Calculated properties

Q: What does r2SCAN+rVV10 with HSE06 band edges give for bismuth-site nickel in BiIn3S4 (Cc)?
A: The unpaired-spin count for q = +3 is 0.00, the unpaired-spin count for q = +2 is 1 and the unpaired-spin count for q = +1 is 0.00.

Q: What does r²SCAN give for tin-site antimony (11-fold site) in LaRhSn5 (P4/mmm) (sublattice concentration 1/20) (remark: doubtful: the cells may differ in a second way, such as a distortion that only some of them made, so their differences needn't come from the stated change)?
A: The lattice constant a is 4.695 Å, the c is 7.947 Å, the average of the 11 shortest interatomic distances from the doping site is 3.278 Å and the relative change in mean atomic volume is 0.979 %.

Q: What does PET-OMAD-S (machine-learned potential) give for PtRuCuAl3 (Pmm2) (remark: without LO-TO splitting)?
A: The highest phonon wavenumber at q = 0 (without LO–TO splitting) is 370 cm^-1.

Task: estimate the r²SCAN result for AgAu4 (Immm).
Answer: Ag 4d PDOS per atom integrated over occupied states 9.9, occupied Ag 4d band center relative to the Fermi level -4.62 eV, Au 5d PDOS per atom integrated over occupied states 9.8 and occupied Au 5d band center relative to the Fermi level -4.28 eV

Task: estimate the rVV10 result for MnV5B8 (C2).
Answer: calculated Eg 0.0 eV

Q: What does r2SCAN+U give for Ba3CrNb2O9 (P-3m1)?
A: The shear modulus μ is 104 GPa, the elastic modulus (E) is 260 GPa, the Poisson's coefficient ν is 0.25, the mass per unit volume is 6.60 g/cm³, the incompressibility K is 174 GPa and the universal anisotropy is 0.00.

Q: What does r²SCAN give for ScMg2Zr (P4mm)?
A: The ratio of absorption cross-section to particle volume for a small sphere suspended in water at wavelengths of 400 to 700 nm is 15 μm²/μm³ and the ratio of absorption cross-section to particle volume for a small sphere suspended in water at wavelengths of 700 to 1350 nm is 3.9 μm²/μm³.

Task: estimate the r2SCAN+rVV10 result for Ba3Sr3As4P2 (P-62m).
Answer: bulk modulus 42 GPa